1. MgTi3S6 [P-3m1]: r2SCAN+rVV10 states at the Fermi level 0.29 per eV per atom